tetragonal SnPbCu7 (P4/nmm, tetragonal) by PBE => unit-cell volume (Z = 2) 290.5 Å³, volume per atom 16.14 Å³
C10H2Cl2O2S2 (C2/c) by rVV10 => unit cell volume 1983 Å³, number of formula units Z 8
trigonal Cd3Mg3Se5Te (P3m1, trigonal) by r2SCAN => conventional cell volume 342.9 Å³, number of formula units Z 1, volume per atom 28.58 Å³
orthorhombic CsGeI3 (cesium germanium triiodide) (Cmc21, orthorhombic) by r2SCAN+rVV10 => conventional cell volume 840.2 Å³, number of formula units Z 4, volume per atom 42.01 Å³
rhombohedral AlBiO3 by r2SCAN => cell volume (hexagonal axes) 332.7 Å³, number of atoms in the cell 30
VCu2 (Cmcm) by MACE-MPA-0 (machine-learned potential) => conventional cell volume 150.0 Å³, number of formula units Z 4
triclinic AlGaMgSeS2Te (P1, triclinic) by HSE06 => cell volume V (7 atoms) 179.5 Å³, volume per atom 25.65 Å³
cubic Laves phase Ir2La by SevenNet-l3i5 (machine-learned potential) => unit cell volume 464.2 Å³, number of formula units Z 8
δ-SnAu (P63/mmc, hexagonal) by r2SCAN => unit cell volume (4 atoms) 91.98 Å³
orthorhombic Sn3K4Se8 (Ccce, orthorhombic) by r2SCAN+rVV10 => unit cell volume 1855 Å³, number of formula units Z 4
tetragonal Si(CN2)2 (silicon dicarbodiimide) (P-4n2, tetragonal) by r2SCAN => volume of the conventional unit cell (14 atoms) 244.9 Å³
K2LiAs (R3m) by HSEsol => volume of the conventional unit cell (hexagonal axes) 351.3 Å³, number of atoms in the cell 12
MgSnO2 (P4mm) by PBE+D3(BJ) => unit cell volume 68.17 Å³, number of atoms in the cell 4
tetragonal Al3CoCr2 (P4/mmm, tetragonal) by PBEsol (remark: not the ground state) => volume of the unit cell (6 atoms) 76.35 Å³
MgO (magnesia) by vdW-DF-cx => unit-cell volume 77.49 Å³, number of atoms in the cell 8
zinc-blende CdS (F-43m) by PBE => cell volume 207.0 Å³, number of formula units Z 4, volume per atom 25.88 Å³